DFT results

| formula | space group | case | measured | functional | work function [eV] |
|---|---|---|---|---|---|
| HfO4V | P-421m | (100) surface plane, 7.0 Å film | - | WC | 4.7 |
| CsMn2P2 | I4/mmm | (101) surface plane, 11.1 Å film | - | DFT-LDA | 3.7 |
| MnP-type platinum monosilicide | - | (001) surface plane, 14.9 Å film | PtSi (Pnma): work function = 5.4 eV (approximate mid-value of reported values) | WC | 4.7 |
| CoTa2 | I4/mcm | (101) surface plane, 7.7 Å film | - | DFT (PBE) | 4.3 |